DFT results

We ran r2SCAN+rVV10 with HSE06 band edges on an oxygen atom occupying an arsenic lattice site (OAs) in CaAl2Si2-type BaCd2As2 (remark: further charges may be stable) and found that its zero-phonon line for electron capture in charge state 0 is 0.54 eV, its dFC (electron capture, initial charge state 0) is 0.38 eV, its average phonon energy ⟨ħω⟩ for electron trapping at a defect of charge 0 is 15 meV, its S (Huang–Rhys, lower bound) for e⁻ capture at q = 0 is 25.5 and its classical CC-diagram barrier to nonradiative electron trapping by a defect of charge 0 is 0.02 eV.